First-principles data

With PBEsol, we obtain for Al₅N₃As₂ in R3m (remark: doubtful: this method may have relaxed the cell to another structure than the given one) a V/N of 14.1 Å^3/atom.